First-principles data

DFT (PBE) gives BaCu2O2 in I4_1/amd, no. 141 a unit-cell volume of 339.6 Å³, a number of formula units Z of 4 and a volume per atom of 16.98 Å³.